First-principles data

Formula & Symmetry & Case & Method & Remark & Result & experimental value \\
\hline
ordered Ge$_{0.5}$Si$_{0.5}$C & P$\bar{4}$m2, No. 115 & at 2 GPa & PET-OMAD-S (machine-learned potential) & - & average κ$_L$ at 300 K 217.1 W/(m K); κ$_L$ (⊥ c, 300 K) 230.2 W/(m K); c-axis lattice thermal conductivity at 300 K 191.0 W/(m K); directionally averaged lattice thermal conductivity at 300 K without isotope scattering 363.1 W/(m K) & - \\
P42/mnm IrO2(101) on P-3m1 PtTe2(0001) & - & - & r2SCAN+rVV10 & - & interfacial work of separation 0.900 J/m²; shortest interatomic distance across the interface 2.28 Å; contact potential difference (CPD) 0.841 eV & - \\
Pt$_7$Ni intermetallic & Fm$\bar{3}$m, No. 225 & +2% biaxial strain in the (001) plane, other dimensions held & WC & - & DOS within ~0.2 eV of E$_F$ 1.793 states/eV per atom; spin polarization around the Fermi energy -27.57 %; maximum atom-resolved spin moment 0.979 Bohr magnetons & - \\
calcium nickel carbide Ca$_3$Ni$_7$C$_2$ & R$\bar{3}$m, No. 166 & u: 6.0, j: 0.7, double counting: fixed, bands: pbesol, kelvin: 600 & PBEsol+DMFT at 600 K with U = 6 eV, J = 0.7 eV and a fixed double counting & - & DMFT magnetic-ion character of the band-edge states (lesser of the two edge values, 0 if there is no gap or a broad band defines it) 0.00 % & - \\
galena (lead(II) sulfide) & - & - & r2SCAN+rVV10 & - & average linear CTE at 100 K 18.5 ppm/K; average linear CTE at 200 K 21.0 ppm/K; average linear CTE at 300 K 22.0 ppm/K; average linear CTE at 400 K 22.0 ppm/K; average linear CTE at 500 K 22.0 ppm/K; average linear CTE at 700 K 22.0 ppm/K & linear thermal expansion coefficient 20.3 10⁻⁶/K (cubic) \\
magnesium gallium oxide Mg$_2$Ga$_2$O$_5$ & P2, No. 3 & - & DFT-r2SCAN & - & average volume per atom 10.0 A^3/atom & - \\
TaVMn$_4$ intermetallic & F$\bar{4}$3m, No. 216 & - & DFT-r2SCAN & - & D(E$_F$) 0.66 per eV per atom & - \\
titanium aluminum nitride Ti$_2$AlN & R3m, No. 160 & - & SevenNet-l3i5 (machine-learned potential) & - & average volume per atom 13.3 A^3/atom & - \\
silver copper plutonium oxide AgCuPuO$_5$ & C2/c, No. 15 & - & r2SCAN+U & - & calculated VBM–CBM gap 0.41 eV & - \\
manganese gallium silicide Mn$_2$GaSi & P4/mmm, No. 123 & on the lattice of Mn2AlSi & DFT-HSE06 & - & DOS within ~0.2 eV of E$_F$ 0.412 states/eV per atom; spin polarization around the Fermi energy -47.44 % & - \\
monoclinic Pt$_5$Se$_4$(001)/trigonal Si$_3$N$_4$(10$\bar{1}$0) stack & - & - & r2SCAN+rVV10 with HSE06 band edges & this method failed a lab check: a barrier's change between two metals on one substrate & Schottky barrier to the conduction band 4.89 eV; Schottky barrier to the valence band 1.26 eV & - \\
TaWPd$_6$ intermetallic & Pmm2, No. 25 & - & DFT-r2SCAN & - & Ta 5d contribution to N(E$_F$) in states per eV per Ta atom 0.59; W 5d contribution to N(E$_F$) in states per eV per W atom 1.43; Pd 4d contribution to N(E$_F$) in states per eV per Pd atom 0.25 & - \\
La5Sn3Cl & P63/mcm & - & DFT-r2SCAN & - & saturation magnetization 0.082 T; spin polarization ratio at the Fermi level 88 % & - \\
K4TlI5 & I4/m & - & r2SCAN+rVV10 & - & Pugh ratio (K/G) 2.13; longitudinal wave velocity 2.50 km s⁻¹; S-wave velocity V$_S$ 1.35 km s⁻¹; mean sound velocity v$_m$ 1.50 km s⁻¹; Debye temperature 128 K; κ$_L$,min 0.24 W/(m K) & - \\
Ca4Te2SeS & P2/m & holes & HSE06+SOC & - & thermoelectric power at 300 K and a carrier density of 1e+18 cm⁻³ 386 uV/K; thermoelectric power at 300 K and a carrier density of 1e+19 cm⁻³ 199 uV/K; thermoelectric power at 300 K and a carrier density of 1e+20 cm⁻³ 68 uV/K; thermoelectric power at 300 K and a carrier density of 1e+21 cm⁻³ 28 uV/K & - \\
Co$_2$YGeN & Cmcm, No. 63 & - & DFT-HSE06 & - & calculated VBM–CBM gap 0.00 eV & - \\
iron monosilicide & F$\bar{4}$3m, No. 216 & - & DFT (LDA) & - & maximum atom-resolved spin moment 0.000 Bohr magnetons & - \\
AlP/AlAs0.9375P0.0625 on GaAs(001) & - & - & HSE06+SOC & - & conduction band offset of AlAs$_{0.9375}$P$_{0.0625}$ with respect to AlP 0.424 eV; valence band offset of AlP with respect to AlAs$_{0.9375}$P$_{0.0625}$ -0.324 eV; calculated bandgap of AlP 1.886 eV; calculated bandgap of AlAs$_{0.9375}$P$_{0.0625}$ 1.987 eV & - \\
Al$_2$Ga$_2$As$_2$O$_9$ & Pbam, No. 55 & fluorine on the oxygen site (F$_\text{O}$), site 2c at 0 0.5 0, in the growth that favours it most & r2SCAN with HSE06 band edges & - & formation energy at the VBM for charge state +1 -1.65 eV; formation energy at the VBM for charge state 0 2.38 eV; formation energy at the VBM for charge state -1 5.86 eV & - \\
lanthanum yttrium chloride LaY$_5$Cl$_6$ & Cm, No. 8 & - & r2SCAN+D3(BJ) & - & calculated VBM–CBM gap 0.00 eV & - \\
KAlVCl6 & P-31c & - & r2SCAN+U+rVV10 & - & calculated lowest direct bandgap 3.54 eV & - \\
palladium iridium fluoride PdIr$_2$F$_9$ & P321, No. 150 & - & DFT-r2SCAN & - & average volume per atom 13.6 A^3/atom & - \\
Sr$_6$NiPd intermetallic & P$\bar{3}$1c, No. 163 & - & DFT-r2SCAN & - & logarithmic volume derivative of the magnetic moment 1.68; incompressibility K 18.0 GPa & - \\
InGeTe3 & P-31m & - & r2SCAN shifted to the HSE06 gap+SOC & - & calculated absorption threshold measured from the band-gap energy 0.58 eV; photon energy hν at the 10 per micron onset of direct absorption 1.76 eV; absorption coefficient at 589 nm from direct transitions 26 per μm; photovoltaic efficiency limit of a 0.5 μm film from direct optical transitions 16.4 % & - \\